{"formula": "Br6CaMnPb", "sg": "P-31c", "xc": "r²SCAN+U+rVV10", "energy above hull [meV/atom]": 31, "density [g/cm³]": 4.58, "formation energy with spin-orbit coupling [eV/atom]": -1.472}